DFT results

1. Ca₄InO₅ (I4/m): r2SCAN energy above the convex hull 124 meV per atom, cohesion energy 5.26 eV/atom, Fermi-level density of states 0.09 per eV per atom, Sommerfeld constant without mass enhancement 2.1 mJ/(mol K²), crystallographic density Dx 4.20 g/cm³
2. ordered ZnTe₀.₅S₀.₅ (Cm): r2SCAN phonon entropy at 50 K 9.6 J/(mol K), phonon entropy at 100 K 26.2 J/(mol K), phonon entropy at 200 K 52.8 J/(mol K), phonon entropy at 298 K 70.8 J/(mol K), phonon entropy at 600 K 104.6 J/(mol K), phonon entropy at 1000 K 129.8 J/(mol K)
3. CaZn3Al4 (P4/mmm): r2SCAN energy above the convex hull 20 meV per atom, cohesion energy 2.81 eV/atom, Fermi-level density of states 0.27 per eV per atom, Sommerfeld constant without mass enhancement 5.12 mJ/(mol K²), crystallographic density Dx 3.88 g/cm³
4. V3Te2Se4 (Cm): PBEsol+DMFT electronic specific heat coefficient 24.903 mJ/(mol K²)
5. K₃MoSe₄ (I4̄3m), on the lattice of K3MoS4: PBEsol+DMFT electronic specific heat coefficient 22.624 mJ/(mol K²)
6. Cs₂HgO₂ (I4/mmm): r²SCAN+rVV10 phonon entropy at 50 K 49.5 J/(mol K), phonon entropy at 100 K 102.5 J/(mol K), phonon entropy at 200 K 170.0 J/(mol K), phonon entropy at 298 K 213.5 J/(mol K), phonon entropy at 600 K 296.0 J/(mol K), phonon entropy at 1000 K 358.5 J/(mol K)
7. Rb2O2 (Immm): r2SCAN heat capacity at constant volume (50 K) 34.8 J/(mol K), heat capacity at constant volume (100 K) 63.2 J/(mol K), heat capacity at constant volume (200 K) 82.8 J/(mol K), heat capacity at constant volume (298 K) 89.6 J/(mol K), heat capacity at constant volume (600 K) 96.4 J/(mol K), heat capacity at constant volume (1000 K) 98.4 J/(mol K)
8. La₂Mg₄PtAg (Amm2): r2SCAN energy above the convex hull 5 meV per atom, cohesion energy 3.40 eV/atom, Fermi-level density of states 0.50 per eV per atom, Sommerfeld constant without mass enhancement 9.52 mJ/(mol K²), crystallographic density Dx 5.77 g/cm³, formation energy E_f calculated with spin–orbit coupling (SOC) -0.483 eV/atom
9. Ca₃Y₃AgS₈ (R3̄m): r2SCAN phonon entropy at 50 K 72 J/(mol K), phonon entropy at 100 K 180 J/(mol K), phonon entropy at 200 K 372 J/(mol K), phonon entropy at 298 K 506 J/(mol K), phonon entropy at 600 K 758 J/(mol K), phonon entropy at 1000 K 946 J/(mol K)
10. CsSc(SeO3)2 (Pnma): r2SCAN phonon entropy at 50 K 40 J/(mol K), phonon entropy at 100 K 96 J/(mol K), phonon entropy at 200 K 189 J/(mol K), phonon entropy at 298 K 261 J/(mol K), phonon entropy at 600 K 411 J/(mol K), phonon entropy at 1000 K 532 J/(mol K)
11. TmBi₂O₄I (P4/mmm): r2SCAN heat capacity at constant volume (50 K) 56.0 J/(mol K), heat capacity at constant volume (100 K) 99.2 J/(mol K), heat capacity at constant volume (200 K) 148.8 J/(mol K), heat capacity at constant volume (298 K) 171.2 J/(mol K), heat capacity at constant volume (600 K) 191.2 J/(mol K), heat capacity at constant volume (1000 K) 196.8 J/(mol K)
12. Ni₃Ag₂In (C2), at 5 GPa: PBEsol+DMFT electronic specific heat coefficient 16.278 mJ/(mol K²)